With r2SCAN+rVV10, we obtain for K2LaSmSe4 in P2/m an effective electron mass at 10° to the a direction of 0.55 mₑ, a b-axis electron effective mass of 0.58 mₑ and an effective mass of electrons at an angle of 10° to the normal of the ab plane of 0.78 mₑ.
With DFT (r2SCAN), we obtain for Ag<sub>2</sub>PbAlF<sub>8</sub> in P-1 an effective electron mass at 20° to the c direction of 2.8 mₑ, an electron effective mass at 14° from [110] of 12 mₑ and an electron effective mass at 21° from [1−10] of 26 mₑ.
With DFT (r2SCAN), we obtain for Na<sub>2</sub>LuMoO<sub>4</sub>(PO<sub>4</sub>) in Ibca an electron mass parallel to the a-axis of 2.6 mₑ, an electron effective mass along c of 4.0 mₑ and a b-axis electron effective mass of 42 mₑ.
Calculations on ordered CdSe<sub>0.2</sub>S<sub>0.8</sub> in R3m with r2SCAN+rVV10 yield an electron effective mass in the ab plane of 0.15 mₑ and an electron effective mass along c of 0.15 mₑ.
Calculations on YBi<sub>3</sub>Mo<sub>2</sub>O<sub>12</sub> in C2/c with DFT (r2SCAN) yield an effective electron mass at 3° to the c direction of 1.5 mₑ, an effective mass of conduction electrons along a direction inclined 3° to the reciprocal lattice vector a* of 4.2 mₑ and a b-axis electron effective mass of 12 mₑ.
With r2SCAN+rVV10, we obtain for CsRb<sub>2</sub>VSe<sub>4</sub> in I-42m an electron effective mass in the ab plane of 1.4 mₑ and an electron effective mass along c of 1.0 mₑ.
Calculations on C<sub>3</sub>H<sub>8</sub>N<sub>2</sub>S<sub>2</sub> in P2<sub>1</sub>/c with r2SCAN+rVV10 yield a m<sub>e</sub>* (⊥ bc) of 1.1 mₑ, a b-axis electron effective mass of 1.2 mₑ and an electron effective mass along c of 5.5 mₑ.
Calculations on TaC<sub>2</sub>H<sub>6</sub>TeCl<sub>5</sub> in Cmc2<sub>1</sub> with r2SCAN+rVV10 yield an electron effective mass along c of 3.5 mₑ and an electron mass parallel to the a-axis of 24 mₑ.